1. BaCu2O3 (Pmma): r2SCAN+rVV10 unit cell volume 176.2 Å³, number of atoms in the cell 12
2. PbS2 (Pnnm): MACE-MPA-0 (machine-learned potential) cell volume (6 atoms) 171.3 Å³
3. K2Fe3O4 (C2/c, #15): PBE+U unit cell volume 555.8 Å³, number of formula units Z 4, volume per atom 15.44 Å³
4. YHfTe4 (P2/m, #10): r2SCAN+rVV10 cell volume V (Z = 1) 195.2 Å³